First-principles data

ordered Li2Ge1.5Si0.5O5 in P1
functional: r²SCAN
energy spacing of the two uppermost valence bands: 0.01 eV

Zn2GaTaN4 in Pmn2_1
functional: r²SCAN
energy spacing of the two uppermost valence bands: 0.00 eV

PSe in C2/m
functional: r2SCAN+rVV10
energy spacing of the two uppermost valence bands: 1.29 eV

MgIn2SnAs4 in I-42m
functional: r2SCAN+rVV10
energy spacing of the two uppermost valence bands: 0.00 eV

Al2AsS4 in P4/nnc
functional: r²SCAN
energy spacing of the two uppermost valence bands: 0.00 eV

RbAgSrCl4 in P2_1/m
functional: r2SCAN+rVV10
energy spacing of the two uppermost valence bands: 0.02 eV

NaGaSi2O6 in C2/c
functional: r²SCAN
energy spacing of the two uppermost valence bands: 0.05 eV

RbAlH2 in Pnma
functional: r²SCAN
energy spacing of the two uppermost valence bands: 0.00 eV